1. Ni2Pd2GeSi (P4mm): DFT-r2SCAN elastic shear modulus 67.5 GPa, Young modulus 181 GPa, Poisson ratio 0.34, ρ<sub>calc</sub> 9.15 g cm⁻³, bulk modulus −V(∂P/∂V) 186 GPa, A^U 0.62